{"compound": "ε-InSe", "space_group": "P-6m2", "method": "DFT (r2SCAN)", "powder d [pm/V]": 26.9, "largest d with pump and harmonic polarised alike [pm/V]": 38.9, "Miller ratio [pm/V]": 0.111}
{"compound": "RbCsCN2", "space_group": "#8", "method": "r2SCAN shifted to the HSE06 gap", "refractive index at long wavelengths": 1.75, "electronic permittivity": 3.06, "refractive index at 589 nm": 1.79, "birefringence at long wavelengths": 0.361, "birefringence at 589 nm": 0.403, "Abbe number": 28}